Calculated properties

Compound & Space group & Case & Functional & Remark & Highest zone-center phonon frequency [cm-1] \\
\hline
β-krypton difluoride & P4$_{2}$/mnm, tetragonal & at 4 GPa & rVV10 & without LO-TO splitting & 513 \\
NaScTi$_{15}$O$_{32}$ & Pm, monoclinic & - & B3LYP & without LO-TO splitting & 917 \\
Ba$_{2}$Sr$_{2}$AsSbI$_{2}$ & P2/m, monoclinic & using the Ba$_{2}$Sr$_{2}$AsSbBr$_{2}$ cell parameters & MACE-MPA-0 (machine-learned potential) & without LO-TO splitting & 145 \\
cesium hexafluoroosmate(V) & R$\bar{3}$, rhombohedral & uniaxial [1$\bar{1}$00] strain of +1.5% & r²SCAN & without LO-TO splitting & 674 \\
La$_{2}$MnN$_{3}$ & Immm, orthorhombic & - & r²SCAN & without LO-TO splitting & 510 \\
cubic Laves phase CaPd$_{2}$ & - & - & r²SCAN & without LO-TO splitting & 250 \\
WTi$_{2}$SiC$_{4}$ & P3m1, trigonal & - & PET-OMat-S (machine-learned potential) & without LO-TO splitting & 772 \\
TlHoS$_{2}$ & R$\bar{3}$m, rhombohedral & - & r2SCAN+rVV10 & without LO-TO splitting & 281 \\